First-principles data

Q: What does r2SCAN + spin-orbit coupling give for Ti6CrFe5 [Immm]?
A: The MAE/V is 0.044 MJ/m³, the MAE is 0.0075 meV per magnetic atom, the magnetic anisotropy field HK is 0.37 T, the magnetic hardness parameter is 0.80, the theoretical (BH)_max is 17 kJ/m³ and the μ₀M_spin is 0.29 T.

Task: estimate the r2SCAN result for Mn2RhSi [I-4m2].
Answer: mass density 7.59 g/cc, energy relative to competing phases 72 meV per atom, E_coh 4.63 eV atom⁻¹ and DOS(EF) 0.51 per eV per atom

Task: estimate the r2SCAN result for the (0001) surface of corundum-type Mg4Ta2O9 [P-3c1] (ending in Mg over 3 O).
Answer: surface energy γ 1.2 J/m²

Q: What does r2SCAN+rVV10 give for a MoSTe/WSeTe heterobilayer?
A: The binding energy per unit area is 17.78 meV/Å^2, the interlayer distance is 3.983 angstrom and the interlayer dipole step is 0.009 eV.

Q: What does r2SCAN give for Ca2La2Pd3 [R-3m]?
A: The per-atom electron population of the occupied La(5d) states is 2.3, the occupied La 5d band center relative to the Fermi level is -2.18 eV, the per-atom electron population of the occupied La(4f) states is 0.2, the occupied La 4f band center relative to the Fermi level is -2.33 eV, the per-atom electron population of the occupied Pd(4d) states is 9.4 and the occupied Pd 4d band center relative to the Fermi level is -3.24 eV.

Q: What does HSE06 + spin-orbit coupling give for In2SeS2 [P-3m1]?
A: The σa/τ (undoped, 600 K) is 0.0011 ×10¹⁸ per Ω m s, the σa/τ (undoped, 900 K) is 0.056 ×10¹⁸ per Ω m s, the conductivity-to-relaxation-time ratio (undoped, c direction, 600 K) is 0.00083 ×10¹⁸ per Ω m s and the conductivity-to-relaxation-time ratio (undoped, c direction, 900 K) is 0.038 ×10¹⁸ per Ω m s.

Q: What does r2SCANh give for Mo2Si2O7 [P-31m]?
A: The computed electronic band gap is 2.9 eV.

Task: estimate the r2SCAN+rVV10 result for glassy As–Sb–Te (35 at.% As, 12 at.% Sb and 53 at.% Te) (remark: a learned potential made the glass).
Answer: electronic dielectric constant εel 17.0 and relative permittivity εr (static) 32.9

Q: What does r2SCAN give for K3MoO4F [Pnma]?
A: The per-atom electron population of the occupied F(2p) states is 5.9 and the DOS-weighted average of E − E_VBM over occupied F 2p states is -0.59 eV.

Q: What does r2SCAN give for Dy2CoGa8 [P4/mmm]?
A: The ΔHf is -0.5 eV atom⁻¹.

Task: estimate the r2SCAN result for Ni2Se3 [R-3c].
Answer: mean atomic volume 17 Å^3/atom

Task: estimate the r2SCAN result for RuIr2 [P-3m1].
Answer: single-crystal elastic constant C13 175.3 GPa, single-crystal elastic constant C33 733.4 GPa, single-crystal elastic constant C44 210.1 GPa, Poisson's ratio νH in the Hill approximation 0.234, polycrystalline P-wave velocity 5.963 km/s and S-wave velocity of the polycrystalline material 3.512 km/s

Q: What does r2SCAN+rVV10 give for Cu3Sc4Te8 [Imm2]?
A: The mean atomic volume is 27 Å^3/atom.

Task: estimate the r2SCAN result for EuNi2P4(010) surface [Fddd] (terminated by 2 P, with EuNi2 beneath).
Answer: surface energy γ 1.1 J/m²

Q: What does r2SCAN+D4 give for VS2I2 [P-1]?
A: The computed electronic band gap is 1.1 eV.

Task: estimate the r2SCAN+rVV10 result for glassy AlGeMgSiOx (Al:Ge:Mg:Si = 46:24:19:11) (remark: a learned potential made the glass).
Answer: ρ 3.444 g/cc, Young's modulus 110.548 GPa, mean number of nearest neighbours around a cation 4.491, average distance between bonded atoms 1.826 angstrom and formation energy relative to the pure elements -2.738 eV atom⁻¹